SnTe4Zr (Cmc21, No. 36) / r2SCAN+rVV10 / unit-cell volume (24 atoms): 771.6 Å³
SiP2O7 (P63/m) / r²SCAN / cell volume V (20 atoms): 231.6 Å³
MgYScAl (F-43m) / rSCAN / cell volume V: 365.1 Å³ / number of formula units Z: 4
CaTiPt2Al (I-4m2) / LDA / volume of the unit cell: 184.8 Å³ / number of formula units Z: 2
Pd2Pt6In (Imm2) / PET-MAD-S 1.6 (machine-learned potential) / cell volume V (Z = 2): 281.0 Å³
Mg4PoSe3 (R3m, No. 160) / r2SCAN+rVV10 / unit-cell volume (hexagonal axes, Z = 3): 680.6 Å³ / volume per atom: 28.36 Å³
Al2PtTi (Pmn21, No. 31) / PBEsol / unit cell volume: 120.0 Å³ / number of formula units Z: 2
RbMgSb (P4/nmm) / PET-OMat-S+D3(BJ) (machine-learned potential) / unit cell volume: 197.2 Å³ / number of formula units Z: 2
Ag2AuSn (Pm, No. 6) / PBEsol / cell volume: 146.2 Å³ / number of atoms in the cell: 8
Al3InSb5Tl (Imm2, No. 44) / r2SCAN+SOC / unit cell volume (Z = 2): 637.7 Å³
CdGeO3 (P21/c, No. 14) / r²SCAN / unit cell volume: 295.6 Å³ / number of atoms in the cell: 20 / volume per atom: 14.78 Å³
MgS3TeZn3 (Amm2, No. 38) / r²SCAN / cell volume (16 atoms): 360.5 Å³
AlAs2GaIn2Sb2 (Cm, No. 8) / PBEsol / unit cell volume: 454.7 Å³ / number of atoms in the cell: 16
Co2SnZr2 (Cmmm, No. 65) / MACE-MPA-0 (machine-learned potential) / conventional cell volume: 177.5 Å³ / number of atoms in the cell: 10 / volume per atom: 17.75 Å³
Au5LaS4 (P-1, No. 2) / r²SCAN / cell volume V: 235.0 Å³ / number of formula units Z: 1
Y2NiIn (P4/mmm) / PBEsol / cell volume V (4 atoms): 88.54 Å³ / volume per atom: 22.13 Å³